Simulation summary

K2UO2(C2O4)(SO4)·3H2O (P-1)
functional: r2SCAN+U
unit cell volume: 642.0 Å³
number of atoms in the cell: 50

MoAlB MAB phase (Cmcm)
functional: optPBE-vdW
unit cell volume (Z = 4): 141.8 Å³

Zn2SiGeAs4 (Pc)
functional: DFT (LDA)
volume of the unit cell: 340.9 Å³
number of formula units Z: 2

Ba2CoZnN2 (Pmmm)
functional: DFT-PBEsol
cell volume V (6 atoms): 113.5 Å³

InAl2GaO6 (R3)
functional: MACE-MPA-0 (machine-learned potential)
cell volume (hexagonal axes): 299.2 Å³
number of formula units Z: 3

DyCo4B (P6/mmm)
functional: DFT-r2SCAN
unit cell volume: 146.6 Å³
number of atoms in the cell: 12
volume per atom: 12.22 Å³

EuFe2Si2 (I4/mmm)
functional: DFT-PBEsol
remark: doubtful
unit cell volume (Z = 2): 150.5 Å³
volume per atom: 15.05 Å³

KAg2PSe4 (I-42m)
functional: SevenNet-l3i5 (machine-learned potential)
cell volume V: 434.7 Å³
number of formula units Z: 2

IrPt (Pm-3m)
functional: DFT-HSE06
cell volume V (2 atoms): 29.71 Å³

ZnCd3S2Se2 (R3m)
functional: DFT-r2SCAN
conventional cell volume (hexagonal axes): 493.3 Å³
number of formula units Z: 3
volume per atom: 20.56 Å³

Ti2AlN (P63/mmc)
functional: DFT-PBE
volume of the unit cell (Z = 2): 105.9 Å³

MgPd2Sb (P4/mmm)
functional: DFT-r2SCAN
unit cell volume (Z = 1): 68.68 Å³

NiZr4N5 (I4/m)
functional: r2SCAN+rVV10
conventional cell volume: 231.7 Å³
number of atoms in the cell: 20
volume per atom: 11.59 Å³

In2S2Se (P-3m1)
functional: r2SCAN+D3(BJ)-ATM
cell volume: 136.5 Å³
number of formula units Z: 1

calcium diselenite (CaSe2O5) (C2/c)
functional: DFT-r2SCAN
unit cell volume (Z = 4): 510.7 Å³
volume per atom: 15.96 Å³

MgGeN2 (P3m1)
functional: RPBE
unit cell volume: 50.32 Å³
number of atoms in the cell: 4

Hf4Pt3NiGe4 (R3m)
functional: PET-OMat-S (machine-learned potential)
cell volume V (hexagonal axes, Z = 3): 681.8 Å³

lithium metavanadate (LiVO3) (P21/c)
functional: DFT-r2SCAN
unit-cell volume (40 atoms): 470.0 Å³

CaAg2HgBr6 (R3)
functional: r2SCAN+rVV10
cell volume (hexagonal axes, Z = 3): 852.6 Å³

Ba3SeF4 (R-3m)
functional: r2SCANh
volume of the unit cell (hexagonal axes): 570.5 Å³
number of atoms in the cell: 24

wurtzite magnesium telluride
functional: PET-MAD-S 1.6 (machine-learned potential)
cell volume V: 135.3 Å³
number of formula units Z: 2
volume per atom: 33.82 Å³

GeSi9C2 (Cm)
functional: PET-OMAD-S (machine-learned potential)
conventional cell volume: 393.6 Å³
number of formula units Z: 2

cubic strontium molybdate(IV) (Pm-3m)
functional: MACE-MPA-0 (machine-learned potential)
unit cell volume: 68.05 Å³
number of formula units Z: 1

InGaO3 (Cm)
functional: DFT-PBEsol
cell volume: 239.7 Å³
number of formula units Z: 4
volume per atom: 11.98 Å³

MgZn3O4 (Pm)
functional: DFT-r2SCAN
unit cell volume: 94.45 Å³
number of formula units Z: 1

NiVTe2 (Cmce)
functional: r2SCAN+rVV10
unit cell volume: 700.8 Å³
number of atoms in the cell: 32

HfSn3 (C222)
functional: DFT-r2SCAN
conventional cell volume: 3396 Å³
number of atoms in the cell: 144
volume per atom: 23.58 Å³

cubic indium nitride
functional: MACE-MPA-0 (machine-learned potential)
conventional cell volume: 129.7 Å³
number of atoms in the cell: 8

4H-germanium
functional: PET-OMat-S (machine-learned potential)
cell volume V (8 atoms): 191.8 Å³

Pt3Cu4Au2 (C2/m)
functional: DFT-r2SCAN
unit cell volume: 255.2 Å³
number of atoms in the cell: 18

HfZrW2S8 (C2/m)
functional: DFT-PBE
unit cell volume (24 atoms): 491.3 Å³

B1 zinc sulfide
functional: SevenNet-l3i5 (machine-learned potential)
volume of the conventional unit cell: 134.1 Å³
number of formula units Z: 4